Calculated properties

[r2SCAN] Mg-In compound Mg₂In (space group Immm): small-sphere absorption in water over the 400–700 nm range = 5.1 μm²/μm³, small-sphere absorption in water over the 700–1350 nm range = 2.2 μm²/μm³